Computed values

amorphous Ge29Ga14Te57 / HSE (remark: a learned potential made the glass) / calculated electronic band gap ignoring tail states: 1.311 eV
a-Ge-S-Te-Ga (23 at.% S, 23 at.% Te and 14 at.% Ga, balance Ge) / HSE (remark: a learned potential made the glass) / calculated electronic band gap ignoring tail states: 1.596 eV
amorphous Ge23Si13Te42.2Se21.8 / HSE (remark: a learned potential made the glass) / calculated electronic band gap ignoring tail states: 1.608 eV